Calculated properties

At the vdW-DF2 level, AuPS₂ (space group Pm, #6) shows a cell volume per atom of 25 Å^3/atom.
According to r2SCAN+rVV10, a-C$_{61}$H$_{26}$Si$_{13}$ (density 2.072 g/cm³) (remark: a learned potential made the glass) has a specific heat capacity in the harmonic approximation at 500 K of 1.33 kJ/(kg K) and a specific heat capacity in the harmonic approximation at 600 K of 1.49 kJ/(kg K).